First-principles data

r²SCAN gives hexagonal SrCuAg [P-6m2] an average net Bader charge per Sr atom of 1.38 e, an average net Bader charge per Cu atom of -0.55 e and an average net Bader charge per Ag atom of -0.82 e. r2SCAN+rVV10 gives rhombohedral Sn2SeCl2 [R-3m] an average net Bader charge per Sn atom of 1.15 e, an average net Bader charge per Se atom of -0.97 e and an average net Bader charge per Cl atom of -0.66 e. r²SCAN gives SrCa2Ga [Cmcm] an average net Bader charge per Sr atom of 1.14 e, an average net Bader charge per Ca atom of 0.93 e and an average net Bader charge per Ga atom of -3.00 e. r2SCAN+U gives tetragonal Ba2SmCu3O6 [P4/mmm] an average net Bader charge per Ba atom of 1.54 e, an average net Bader charge per Sm atom of 2.19 e, an average net Bader charge per Cu atom of 0.86 e and an average net Bader charge per O atom of -1.31 e. r2SCAN+U gives monoclinic Ca3CoRhO6 [C2/c] an average net Bader charge per Ca atom of 1.59 e, an average net Bader charge per Co atom of 1.34 e, an average net Bader charge per Rh atom of 1.48 e and an average net Bader charge per O atom of -1.26 e. r²SCAN gives orthorhombic Ti3Fe [Cmcm] an average net Bader charge per Ti atom of 0.71 e and an average net Bader charge per Fe atom of -2.13 e. r²SCAN gives cubic Sr6Mg23 [Fm-3m] an average net Bader charge per Sr atom of 1.19 e and an average net Bader charge per Mg atom of -0.25 e. r2SCAN+U predicts that Mg2ZnNiO4 [P2/m] has an average net Bader charge per Mg atom of 1.75 e, an average net Bader charge per Zn atom of 1.32 e, an average net Bader charge per Ni atom of 1.28 e and an average net Bader charge per O atom of -1.52 e.